Compound	Space group	Case	expt.	Theory	Result
orthorhombic InTl$_2$Br$_3$	Cmcm, #63	-	-	HSE06 hybrid DFT	calculated least direct gap 2.31 eV
half-Heusler PtScSb	-	-	-	DFT-LDA	volume 20.4 Å³ per atom
BeTe	F-43m	+1% uniaxial strain along [111]	unstrained BeTe (F-43m): band gap = 2.8 eV (indirect)	GW (G0W0 from PBE)	calculated band gap 2.72 eV
trigonal Hg$_2$Cd$_2$S$_3$Se	P3m1, #156	(11$\bar{2}$0) surface, d$_{slab}$ = 10.7 Å	-	DFT (PBE)	surface electron affinity 4.37 eV
orthorhombic CrBa$_4$O$_5$	Cmcm, #63	-	-	r²SCAN+U+rVV10	volume 19.3 Å³ per atom
KYS2	R-3m	+1.5% biaxial strain in the (0001) plane	-	SevenNet-l3i5+D3(BJ) (machine-learned potential)	energy relative to the unstrained cell 3.207 meV/atom; mean in-plane stress, positive in tension 1.339 GPa
Hf2SeBr5	Cm	-	-	rev-vdW-DF2	largest atomic moment 0.22 μB; magnetisation 0.05 T; size of the spin polarisation at Fermi level 14 %; lead of parallel spins over the best other order 10 meV per magnetic atom
rhombohedral Rb$_3$Sb$_7$	R3m, #160	-	-	HSEsol	calculated least direct gap 1.75 eV; density 4.27 g/cm³; energy above competing phases 46 meV/atom
orthorhombic Pd$_2$K$_5$As$_2$	Cmcm, #63	-	-	r2SCAN meta-GGA	net moment 0.00 μB per atom
MgV2O6	C2/m	(110) surface, 9.8 Å film	-	DFT (PBE)	calculated band gap 2.49 eV
w-AlN	-	-	electron mobility = 426 cm²/(V s), hole mobility = 14 cm²/(V s) (298 K)	PBEsol on HSE06 bands + spin-orbit coupling	electron mobility at 300 K (mean over directions) 803.2 cm²/(V s); electron mobility at 300 K (in the basal plane) 928.5 cm²/(V s); electron mobility at 300 K (along c) 552.6 cm²/(V s); electron mobility at 300 K (along the stress) 928.5 cm²/(V s); electron mobility at 300 K (across the stress, on average) 740.6 cm²/(V s); hole mobility at 300 K (mean over directions) 68.80 cm²/(V s)
tetragonal Ni$_4$SrGe$_4$	I4/m, #87	-	-	r2SCAN meta-GGA	volume 16.1 Å³ per atom
tetragonal Pb$_5$Tl$_2$Pd	I4/m, #87	-	-	r2SCAN meta-GGA	density 11.15 g/cm³; energy above competing phases 37 meV/atom; cohesive energy 2.85 eV/atom; states at Fermi level 0.45 per eV per atom
trigonal GaScN$_2$	P3m1, #156	-	-	GW (G0W0 from PBE)	calculated smallest direct gap 3.204 eV
AgCdGaSe3	C2221	-	-	mBJ	calculated excess of the least direct gap over the band gap in mBJ 0.00 eV
orthorhombic AlHo$_2$Ge$_2$	Immm, #71	-	-	r2SCAN meta-GGA	density 7.99 g/cm³; energy above competing phases 8 meV/atom; states at Fermi level 0.49 per eV per atom